[G0W0@r²SCAN] InClF2 (space group Imma): calculated QP gap at the G0W0 level = 4.74 eV
[r²SCAN] antifluorite Li2S: vibrational Helmholtz energy A_vib at 50 K = 56 meV atom⁻¹, vibrational Helmholtz energy A_vib at 100 K = 55 meV atom⁻¹, vibrational Helmholtz energy A_vib at 200 K = 47 meV atom⁻¹, vibrational Helmholtz energy A_vib at 298 K = 31 meV atom⁻¹, vibrational Helmholtz energy A_vib at 600 K = -58 meV atom⁻¹, vibrational Helmholtz energy A_vib at 1000 K = -232 meV atom⁻¹
[r²SCAN+SOC] HfPd6Al (space group P4/mmm), neutral aluminum vacancy, 32-atom supercell, elemental reference states: energy of formation = 3.72 eV
[r²SCAN] K6CoSe4 (space group P63mc), Co 2p XPS peak, reference: CoTe2, in space group 164: core-level shift excluding final-state screening = -0.06 eV
[r²SCAN with spin–orbit coupling] Ge-I, negative charge carriers (e⁻) (remark: The undoped crystal's own electrons and holes change the coefficient by 10 μV/K or more up to 10¹⁸ per cm³ at 600 K and up to 10¹⁹ at 900 K, and the second set's often at heavier doping and lower temperature too. Those values hang on the gap, and on giving electrons and holes the same relaxation time. r2SCAN usually makes a gap too narrow. HSE06 gives these bands a gap of 0.69 eV): Seebeck coefficient S at T = 600 K and doping concentration 1e+18 cm⁻³ = -332 uV/K, Seebeck coefficient S at T = 600 K and doping concentration 1e+19 cm⁻³ = -303 uV/K, Seebeck coefficient S at T = 600 K and doping concentration 1e+20 cm⁻³ = -136 uV/K
[r²SCAN] Ca3Zr4As3 (space group P4/nmm): E_f = -0.95 eV atom⁻¹
[r²SCAN+rVV10] CePaSe4 (space group P4/mmm): calculated band gap with SOC = 0.00 eV
[phonons alone in PBEsol, at 300 K, with spin-orbit coupling] Ir2P (space group Fm-3m): phonon-limited electrical resistivity at 300 K including spin-orbit coupling = 6.06 μΩ-cm, electronic mean free path ℓ at T = 300 K with spin–orbit interaction = 15.9 nm
[r²SCAN] Pt8NiPd (space group P4/m), under biaxial strain of +1.6% in the (001) plane, other dimensions fixed (remark: doubtful: the run may have ended in a false, metastable or unconverged electronic or spin state): min. optical phonon freq. at Γ (imag. as negative) = -213.9 cm⁻¹
[r²SCAN shifted to the HSE06 gap] In6Sn8S19 (space group P1): calculated absorption threshold measured from the band-gap energy = 0.42 eV, E_onset (direct absorption, α = 10/μm) = 2.26 eV, 589 nm absorption coefficient due to k-conserving transitions = 5.8 per μm, ideal solar cell efficiency η (thickness L = 0.5 μm, direct absorption) = 22.7 %
[HSE] ZrNbNO3 (space group P21): cell length a = 5.061 Å, b-axis lattice constant = 5.090 Å, unit cell dimension c = 5.284 Å, density = 6.081 g/cm³, avg. NN distance rNN = 2.006 Å, lattice angle β of the conventional cell = 99.06 deg
[r²SCAN+U+rVV10] Mn2PdO6 (space group C2/m): magnetization M = 0.00 μB per atom
[PET-OMat-S (machine-learned potential)] SrCaAu2Sn2 (space group P-3m1): bulk modulus B = 48 GPa
[r²SCAN] Ta5WMo6 (space group Immm): mean atomic volume = 16.5 Å³ per atom
[r²SCAN] CaPd4 (space group I4/m): bare Drude plasma energy = 2.97 eV, minimum Drude plasma frequency over polarization directions = 2.89 eV, ħω of the lowest plasmon = 9.04 eV, plasmonic quality factor −ε1/ε2 at 633 nm = 0.11, solar absorptance of an opaque sample = 42 %, daylight transmission at 10 nm thickness = 24 %
[r²SCAN+rVV10] C4H2N2O2STl2 (space group P21/c): effective mass of holes in the a direction = 1.8 mₑ, out-of-plane hole effective mass (⊥ ab) = 7.7 mₑ, mh* (∥ b) = 9.5 mₑ
[r²SCAN+rVV10 with HSE06 band edges] Sr2GaAlSe5 (space group Cmc21), antisite gallium on the aluminum sublattice, at the chemical potential limit most favorable to the defect: formation energy (EF = Eg/2) = 0.15 eV
[r²SCAN] Sc5Ru4In (space group P4/mmm): bulk modulus B = 123 GPa
[r²SCAN] Ba2LuTaO6 (space group Fm-3m): mean atomic volume = 14.7 Å³ per atom
[r²SCAN] WNi3 (space group P63/mmc), on the lattice of WIr3: phonon resistivity ρph perpendicular to c at T = 300 K = 61.58 μΩ-cm, phonon-induced electrical resistivity in the c direction at 300 K = 137.9 μΩ-cm, λe-ph = 0.570, electron mean free path λ (300 K) = 2.577 nm
[r²SCAN] K2BaPb4 (space group C2/c): K 3p orbital occupancy per atom = 6.0, band center ε_3p − EF of occupied K states = -15.66 eV, Ba 5p orbital occupancy per atom = 6.0, band center ε_5p − EF of occupied Ba states = -14.34 eV, Pb 6s orbital occupancy per atom = 1.7, band center ε_6s − EF of occupied Pb states = -8.31 eV
[GGA-PBEsol] TiNb (space group P4/nmm), (110)-oriented surface, 9.2-Å-thick slab: near-Fermi-level density of states (DOS, window half-width ≈ 0.2 eV) = 1.662 states/eV per atom
[PET-OMat-S (machine-learned potential)] Sr3AlIn2 (space group P4/mmm): G_VRH = 18.67 GPa, polycrystalline Young's modulus (Hill) = 46.29 GPa, single-crystal elastic constant C11 = 42.71 GPa, single-crystal elastic constant C12 = 20.99 GPa, single-crystal elastic constant C13 = 24.56 GPa, single-crystal elastic constant C33 = 41.27 GPa
[r²SCAN+rVV10] In4Cl3F (space group Pmn21): main component Vzz of the EFG tensor at F = 3.42 ×10²¹ V/m², EFG asymmetry (F) = 0.36